Crystal  Space group  Functional  DOS at E_F [per eV per atom]
AlLa4Sn3  Pmm2, no. 25  r2SCAN  0.52